DFT results

r2SCAN run on Pd5Cu2Bi [I4/mmm] finished: elastic constant (C11) = 213 GPa, elastic constant (C12) = 117 GPa, elastic constant (C13) = 141 GPa, elastic constant (C33) = 177 GPa, elastic constant (C44) = 59.9 GPa, elastic constant (C66) = 38.9 GPa
r2SCAN run on monoclinic Al9Fe3La [No. 12] finished: elastic constant (C11) = 234 GPa, elastic constant (C12) = 48.7 GPa, elastic constant (C13) = 43.8 GPa, elastic constant (C22) = 185 GPa, elastic constant (C23) = 63.7 GPa, elastic constant (C33) = 214 GPa
r2SCAN+U run on Zn2V4O9 [P-1] finished: elastic constant (C44) = 80.1 GPa, elastic constant (C55) = 68.5 GPa, elastic constant (C66) = 88.7 GPa, elastic constant (C14) = 11.7 GPa, elastic constant (C15) = -9.6 GPa, elastic constant (C16) = 4.1 GPa
r2SCAN run on MnSc2Se4 [C2/m] finished: elastic constant (C46) = -0.1 GPa
r2SCAN run on monoclinic Al8ZnPd2 [No. 12] finished: elastic constant (C46) = -8.5 GPa
r2SCAN+U+rVV10 run on rhombohedral FeC4O4·2H2O [No. 148] finished: elastic constant (C11) = 47.5 GPa, elastic constant (C12) = 26.3 GPa, elastic constant (C13) = 38.2 GPa, elastic constant (C33) = 54.4 GPa, elastic constant (C44) = 21.9 GPa, elastic constant (C14) = 7.4 GPa
r2SCAN+rVV10 run on Sn2AsTe [R-3m] finished: elastic constant (C11) = 86.4 GPa, elastic constant (C12) = 43.5 GPa, elastic constant (C13) = 47.1 GPa, elastic constant (C33) = 85.9 GPa, elastic constant (C44) = 28.7 GPa, elastic constant (C14) = 11.0 GPa
r2SCAN+rVV10 run on triclinic C24H20N2O10Pb2 [No. 2] finished: elastic constant (C44) = 5.9 GPa, elastic constant (C55) = 8.0 GPa, elastic constant (C66) = 6.2 GPa, elastic constant (C14) = 1.2 GPa, elastic constant (C15) = -8.3 GPa, elastic constant (C16) = -3.3 GPa
r2SCAN run on SrHf4(AsO4)6 [R-3] finished: elastic constant (C15) = -1.6 GPa
r2SCAN run on Bi6ZnO8(SO4)2 [C2] finished: elastic constant (C46) = -3.0 GPa
r2SCAN run on YSc5 [Cm] finished: elastic constant (C44) = 31.3 GPa, elastic constant (C55) = 39.4 GPa, elastic constant (C66) = 32.6 GPa, elastic constant (C15) = -8.6 GPa, elastic constant (C25) = 8.1 GPa, elastic constant (C35) = 2.8 GPa
r2SCAN run on monoclinic CaSiP2O8 [No. 12] finished: elastic constant (C46) = -19.8 GPa